1. rhombohedral MoS2(0001) deposited on PbTe(100): r2SCAN+rVV10 interfacial work of separation 0.36 J m-2, shortest interatomic distance across the interface 3.53 Å, interface dipole potential 0.21 eV
2. Cmc21 K2Se3(110) on R-3m Bi2Te3(0001): r2SCAN+rVV10 interfacial work of separation 0.22 J m-2, shortest interatomic distance across the interface 3.43 Å, interface dipole potential -0.46 eV